hexagonal Rb2BO3 in P63/mmc was studied in r²SCAN, where its principal component of the electric field gradient at the boron site equals 2.67 ×10²¹ V/m², its EFG asymmetry parameter η at the B site equals 0.00, its B NQCC (absolute value) equals 2.62 MHz, its highest B NQR frequency equals 1.31 MHz, its principal component of the electric field gradient at the oxygen site equals 5.64 ×10²¹ V/m² and its EFG asymmetry parameter η at the O site equals 0.76. Within r²SCAN, monoclinic Ca4Ni2Zn3 in C2/m is found to have a width of the photon-energy range with hyperbolic dispersion of 0.00 eV and a mean ε2 over 800–2500 nm (interband only, no Drude term) of 38.